First-principles data

r²SCAN predicts that rhombohedral BaSrCr2O8 [R-3] has a gap slope with pressure of -4.6 meV/GPa, a calculated gap slope with log volume of 0.21 eV and a hydrostatic bulk modulus of 46.2 GPa.